hexagonal CuNi2LiB2 in P6222 was studied in r2SCAN, where its magnetic moment equals 0.00 μB per formula unit.
Within r²SCAN+rVV10, orthorhombic SnCs2Cl4 in Fmm2 is found to have a net moment of 0.00 μB/formula unit.
orthorhombic Al2NiDy in Cmcm was studied in r2SCAN (remark: other calculations of this phase find no net moment), where its total spin moment equals 5.16 μB per formula unit.
Within r²SCAN+rVV10, monoclinic antimony triiodide (SbI3) in C2/m is found to have a magnetic moment of 0.00 μB per formula unit.
Cu3Au-type MnNi3 was studied in r2SCAN, where its total magnetic moment equals 5.54 μB/formula unit.
tetragonal AlCo4Fe2Si in P4/mmm was studied in PBE, where its net moment m per formula unit equals 10.7 μB.
Within LDA, orthorhombic copper germanate in Pmma (remark: not the ground state) is found to have a total spin moment of 0.53 μB per formula unit.
NbCo6Mo in P4/mmm was studied in PBEsol (remark: another spin order may be lower), where its total magnetic moment per formula unit equals 3.39 μB.
triclinic sodium manganese trifluoride (NaMnF3) in P1 was studied in r2SCAN, where its total magnetic moment equals 3.8 μB/formula unit.
monoclinic NiPb2B2O6 in P21/c was studied in PBE+U, where its net moment m per formula unit equals 0.00 μB.
Hf3Cu4Si2 in P-62m was studied in PBEsol, where its magnetic moment equals 0.00 μB per formula unit.
Within AM05, tetragonal Cu2Pd5Cr in I4/mmm (remark: not the ground state) is found to have a net moment m per formula unit of 2.79 μB.